First-principles data

[DFT-r2SCAN] intermetallic ZrRh4Zn2Ga [P4/mmm, No. 123]: plasma frequency ωp = 3.79 eV, Fermi-surface rms average of vF = 5.83 ×10⁵ m/s, bulk resistivity × electron mean free path = 22.4 ×10⁻¹⁶ Ω m², lowest plasma frequency ωp = 3.77 eV, maximum Drude plasma frequency = 3.84 eV, ρ × λ (best axis) = 21.8 ×10⁻¹⁶ Ω m²